First-principles data

crystal; space group; theory; result
Cu5Si2; P-42c; r²SCAN; heat of formation -0.01 eV/atom
BZT (barium zinc tantalum oxide); -; r²SCAN; "calculated slope of the minimum direct gap vs. ln(V/V0) -0.76 eV; bulk modulus of elasticity 152 GPa"